Sr₂IrO₄ in Pbam; DFT (r2SCAN); magnetic moment 0.00 μB per formula unit
PdFe2 in C2/m; DFT-PBEsol (remark: not the ground state); total spin moment per formula unit 0.00 μB
Sc₄TeS₂ in Cmcm; DFT (r2SCAN); total magnetic moment 0.00 μB per formula unit
Ba8SrZn7As8F8 in I-4m2; r²SCANh; total magnetic moment 0.00 μB/formula unit
ThTaN₃ in Pnma; DFT-PBE; total spin moment 0.00 μB per formula unit
Cs₂FeF₅ in P4/mmm; DFT (LDA); total magnetic moment 0.00 μB per formula unit
ScSbNi₂O₆ in R3; PBEsol+U (remark: not the ground state); net magnetic moment 4.0 μB/formula unit
full-Heusler Fe₂TiSb; DFT (r2SCAN); total spin moment 0.00 μB per formula unit
Gd2Ga3Ge4 in Cmce; PBE+U; total spin moment per formula unit 0.00 μB
CrSb₃SeS₇ in R3m; hybrid DFT (HSE06) (remark: another spin order may be lower); total magnetic moment per formula unit 2.69 μB
Mn5(SO4)(OH)8 in P-1; r²SCAN+U; total magnetic moment 0.00 μB/formula unit
SrTh3Bi4 in Cmmm; r²SCAN+rVV10; net moment 0.00 μB/formula unit